HSE06+D3 gives VOSe (space group C2/m) a total magnetic moment of 1.05 μB per formula unit. DFT (r2SCAN) predicts that Ra2NpN3 (space group Cmme) has a total magnetic moment of 0.00 μB per formula unit. r2SCAN+rVV10 predicts that Ba9(AsO5)(AsO4)5 (space group P1) has a total spin moment of 0.00 μB/formula unit. r2SCAN+rVV10 predicts that Fe2Pt2PdMn2Ni (space group C2/m) (remark: another spin order may be lower) has a net moment per formula unit of 16.32 μB. DFT (r2SCAN) predicts that Sr4CaMg (space group C2/c) has a total magnetic moment of 0.21 μB/formula unit. r2SCAN+rVV10 predicts that In2SnSe4 (space group Fddd) has a magnetic moment per formula unit of 0.00 μB. DFT (r2SCAN) gives MnFe2VO6 (space group R3) a total magnetic moment per formula unit of 1.0 μ_B. r2SCAN+rVV10 gives KSbTe2 (space group R-3m) a magnetic moment of 0.00 μB per formula unit. r2SCAN+rVV10 gives LiBeB2 (space group Cmcm) a magnetic moment of 0.00 μB/formula unit. DFT (r2SCAN) predicts that YFeGe (space group I4/mmm) has a net magnetic moment of 1.42 μB/formula unit. SCAN predicts that Ba2MnO3 (space group P-3m1) (remark: another spin order may be lower) has a total magnetic moment of 5.00 μB per formula unit. DFT (r2SCAN) gives Nb5Ge2B (space group I4/mcm) a magnetic moment of 0.00 μB per formula unit. PBEsol+SOC predicts that Ba2IrZnO6 (space group Fm-3m) (remark: not the ground state) has a net moment per formula unit of 1.69 μB. DFT (r2SCAN) gives Li2Mn3CuP3 (space group P4/nmm) a total spin moment of 0.00 μB/formula unit. r2SCAN+D4 gives TiTeSe (space group C2/m) a magnetic moment per formula unit of 0.00 μB. DFT (r2SCAN) predicts that CaPt4Ga2 (space group P4_2/mnm) has a total spin moment per formula unit of 0.00 μB. r2SCAN+U predicts that Cs3CrF6 (space group C2/m) has a net magnetic moment of 3.0 μB/formula unit. DFT (PBE) gives TbAgZn (space group Pnma) (remark: 4f moments left out) a total magnetic moment of 0.00 μB/formula unit. DFT (r2SCAN) gives CoPt2Ni3 (space group Cm) (remark: another spin order may be lower) a magnetic moment per formula unit of 5.05 μB. DFT (PBE) gives CaYTl2 (space group Fm-3m) a magnetic moment of 0.00 μB/formula unit. r2SCAN+rVV10 gives Co3CuSn4 (space group P3m1) (remark: another spin order may be lower) a total magnetic moment of 5.15 μB per formula unit. r2SCAN+rVV10 gives K17SrMg9OF35 (space group I4mm) a magnetic moment of 0.00 μB/formula unit. DFT (PBE) gives VNbC2 (space group P-6m2) (remark: another spin order may be lower) a magnetic moment of 0.61 μB/formula unit. r2SCAN-L gives neptunium(III) bromide (NpBr3) (space group P6_3/m) (remark: other calculations of this phase find no net moment) a total spin moment of 4.0 μB/formula unit. DFT (r2SCAN) gives Mn2FeGa3 (space group Cmce) a net moment per formula unit of 0.00 μB. DFT (r2SCAN) gives Y2CoS (space group Cmcm) a net magnetic moment of 0.00 μB/formula unit. DFT (r2SCAN) predicts that Mo2TiVO8 (space group Pmmm) (remark: doubtful: the cell isn't fully relaxed; another spin order may be lower) has a net magnetic moment of 2.69 μB per formula unit. hybrid DFT (HSE06) predicts that Ag2CoAlS4 (space group C2) (remark: another spin order may be lower) has a magnetic moment of 2.00 μB/formula unit. hybrid DFT (HSE06) predicts that LiNbO3-type manganese metatitanate (remark: not the ground state) has a total magnetic moment per formula unit of 5.0 μ_B. r2SCAN+U gives Ra2MnWO6 (space group Fm-3m) a total magnetic moment per formula unit of 0.00 μB. DFT (r2SCAN) predicts that ZrCo2SiC (space group Cmcm) has a magnetic moment of 0.00 μB per formula unit. hybrid DFT (HSE06) gives La2MgO2Se2 (space group P-4m2) a net moment of 0.00 μB/formula unit.